Computed values

DFT (r2SCAN) run on TbAu2Si2 in I4/mmm finished: Tb 5d PDOS at EF (states/eV/Tb atom) = 0.38, Au 5d PDOS at EF (states/eV/Au atom) = 0.075, Si 3p PDOS at EF (states/eV/Si atom) = 0.21